Simulation summary

## intermetallic Cr$_{3}$FeNi$_{12}$ [P4/mmm, no. 123]
r²SCAN results
energy above the ground-state hull: 23 meV atom⁻¹
cohesive energy of the solid: 4.45 eV per atom
D(E$_{F}$): 1.06 per eV per atom
band value of the electronic specific heat coefficient: 40.2 mJ/(mol K²)
density ρ: 8.68 g/cc

## intermetallic PdCuAuAl [F-43m, no. 216]
r²SCAN results
energy above the ground-state hull: 38 meV atom⁻¹
cohesive energy of the solid: 4.20 eV per atom
D(E$_{F}$): 0.31 per eV per atom
band value of the electronic specific heat coefficient: 2.88 mJ/(mol K²)
density ρ: 11.43 g/cc
ΔE$_{f}$ with SOC: -0.463 eV per atom

## intermetallic Y$_{2}$ScRu$_{2}$ [Immm, no. 71]
r²SCAN results
energy above the ground-state hull: 45 meV atom⁻¹
cohesive energy of the solid: 5.35 eV per atom
D(E$_{F}$): 0.67 per eV per atom
band value of the electronic specific heat coefficient: 7.85 mJ/(mol K²)
density ρ: 6.57 g/cc

## ordered In$_{1.5}$Ga$_{4.5}$Sn [Immm, no. 71]
r²SCAN results
energy above the ground-state hull: 114 meV atom⁻¹
cohesive energy of the solid: 2.69 eV per atom
D(E$_{F}$): 0.37 per eV per atom
band value of the electronic specific heat coefficient: 6.02 mJ/(mol K²)
density ρ: 6.60 g/cc
ΔE$_{f}$ with SOC: 0.116 eV per atom

## copper manganese telluride CuMnTe$_{3}$ [P-1, no. 2]
r2SCAN+rVV10 results
energy above the ground-state hull: 41 meV atom⁻¹
cohesive energy of the solid: 3.26 eV per atom
D(E$_{F}$): 0.26 per eV per atom
band value of the electronic specific heat coefficient: 3.10 mJ/(mol K²)
density ρ: 6.41 g/cc
ΔE$_{f}$ with SOC: -0.232 eV per atom

## intermetallic Pt$_{9}$Cu$_{2}$Au [P4/mmm, no. 123]
r²SCAN results
energy above the ground-state hull: 25 meV atom⁻¹
cohesive energy of the solid: 5.27 eV per atom
D(E$_{F}$): 0.77 per eV per atom
band value of the electronic specific heat coefficient: 21.7 mJ/(mol K²)
density ρ: 19.35 g/cc
ΔE$_{f}$ with SOC: -0.065 eV per atom

## intermetallic Sr$_{6}$MgGa$_{2}$ [Immm, no. 71]
r²SCAN results
energy above the ground-state hull: 27 meV atom⁻¹
cohesive energy of the solid: 2.24 eV per atom
D(E$_{F}$): 0.63 per eV per atom
band value of the electronic specific heat coefficient: 13.32 mJ/(mol K²)
density ρ: 3.17 g/cc

## intermetallic PdCu$_{5}$Au$_{6}$ [Cmmm, no. 65]
r²SCAN results
energy above the ground-state hull: 8 meV atom⁻¹
cohesive energy of the solid: 3.75 eV per atom
D(E$_{F}$): 0.29 per eV per atom
band value of the electronic specific heat coefficient: 8.2 mJ/(mol K²)
density ρ: 14.98 g/cc
ΔE$_{f}$ with SOC: -0.086 eV per atom

## Mn2FeZn [P4mm]
r²SCAN results
energy above the ground-state hull: 79 meV atom⁻¹
cohesive energy of the solid: 3.14 eV per atom
D(E$_{F}$): 0.49 per eV per atom
band value of the electronic specific heat coefficient: 4.68 mJ/(mol K²)
density ρ: 7.06 g/cc

## intermetallic SrLaPd$_{4}$ [F-43m, no. 216]
r²SCAN results
energy above the ground-state hull: 24 meV atom⁻¹
cohesive energy of the solid: 4.42 eV per atom
D(E$_{F}$): 0.66 per eV per atom
band value of the electronic specific heat coefficient: 9.36 mJ/(mol K²)
density ρ: 9.00 g/cc

## intermetallic NiPt$_{8}$Ga$_{2}$ [C2/m, no. 12]
r²SCAN results
energy above the ground-state hull: 87 meV atom⁻¹
cohesive energy of the solid: 5.37 eV per atom
D(E$_{F}$): 0.74 per eV per atom
band value of the electronic specific heat coefficient: 19.1 mJ/(mol K²)
density ρ: 17.96 g/cc
ΔE$_{f}$ with SOC: -0.273 eV per atom

## CaTiPt2 [P4/mmm]
r²SCAN results
energy above the ground-state hull: 30 meV atom⁻¹
cohesive energy of the solid: 5.49 eV per atom
D(E$_{F}$): 0.66 per eV per atom
band value of the electronic specific heat coefficient: 6.28 mJ/(mol K²)
density ρ: 10.78 g/cc
ΔE$_{f}$ with SOC: -0.934 eV per atom

## intermetallic Sc$_{4}$MgCu$_{3}$ [Pmmm, no. 47]
r²SCAN results
energy above the ground-state hull: 55 meV atom⁻¹
cohesive energy of the solid: 3.85 eV per atom
D(E$_{F}$): 0.73 per eV per atom
band value of the electronic specific heat coefficient: 13.84 mJ/(mol K²)
density ρ: 4.48 g/cc

## intermetallic Mg$_{5}$PdPb [P4/mmm, no. 123]
r²SCAN results
energy above the ground-state hull: 8 meV atom⁻¹
cohesive energy of the solid: 2.52 eV per atom
D(E$_{F}$): 0.25 per eV per atom
band value of the electronic specific heat coefficient: 4.13 mJ/(mol K²)
density ρ: 4.77 g/cc
ΔE$_{f}$ with SOC: -0.307 eV per atom

## intermetallic MnPd$_{3}$Al [Cmcm, no. 63]
r²SCAN results
energy above the ground-state hull: 60 meV atom⁻¹
cohesive energy of the solid: 4.48 eV per atom
D(E$_{F}$): 0.40 per eV per atom
band value of the electronic specific heat coefficient: 4.65 mJ/(mol K²)
density ρ: 9.13 g/cc

## yttrium osmium silicide YOs$_{2}$Si$_{2}$ [I4/mmm, no. 139]
r²SCAN results
energy above the ground-state hull: 0.0 meV atom⁻¹
cohesive energy of the solid: 6.72 eV per atom
D(E$_{F}$): 0.52 per eV per atom
band value of the electronic specific heat coefficient: 6.10 mJ/(mol K²)
density ρ: 10.46 g/cc
ΔE$_{f}$ with SOC: -0.770 eV per atom